According to PBEsol+U, triclinic Cu₅Sc₅O₁₃ (P1) has a largest squared electromechanical coupling factor for thickness-shear vibration of 4.7 %, a maximum e_31,f of 2.20 C m⁻² and a largest piezoelectric energy harvesting (PEH) figure of merit of 11.7 GPa.
At the r2SCAN and HSE06 level, cubic AlMo₄S₈ (F4̄3m) shows a largest squared electromechanical coupling factor for thickness-shear vibration of 0.0 %, a maximum e_31,f of 0.00 C m⁻² and a largest piezoelectric energy harvesting (PEH) figure of merit of 0 GPa.